r2SCAN+rVV10 predicts that PtF4 (010) with a La2SiO5 (010) overlayer has a work of separation W_sep of 1.08 J m⁻², a d_min (film–substrate) of 1.95 angstrom and a dipole potential step across the interface of -4.12 eV. r2SCAN+rVV10 gives P4/mmm NbRu(111) on P6/mmm YGa2(10-11) a work of separation W_sep of 3.58 J m⁻², a d_min (film–substrate) of 2.42 angstrom and a V_CPD of 0.21 eV. r2SCAN+rVV10 gives Fm-3m Ag(111) on P-3m1 PtS2(0001) (remark: this method failed a lab check: work of separation) a work of separation W_sep of 0.976 J m⁻². r2SCAN+rVV10 gives Fm-3m Ag(111) on P-31m Li2ZrF6(20-21) (remark: this method failed a lab check: work of separation) a work of separation W_sep of 0.240 J m⁻². r2SCAN+rVV10 predicts that R-3c Ni3C(01-12) on Fm-3m PtIn2(111) has a work of separation W_sep of 2.90 J m⁻², a d_min (film–substrate) of 2.44 angstrom and a V_CPD of 0.28 eV. r2SCAN+rVV10 predicts that MgO (100) with a VNi3 (101) overlayer (remark: this method failed a lab check: work of separation) has a work of separation W_sep of 1.33 J m⁻². r2SCAN+rVV10 predicts that P63/mmc BaAgP(10-12) on F-43m NbRuSb(110) has a work of separation W_sep of 1.92 J m⁻², a d_min (film–substrate) of 2.57 angstrom and a dipole potential step across the interface of -1.19 eV. r2SCAN+rVV10 gives Sr3Sn2O7 (100) with a GaAs (100) overlayer a work of separation W_sep of 1.06 J m⁻², a d_min (film–substrate) of 1.91 angstrom and a dipole potential step across the interface of 2.71 eV.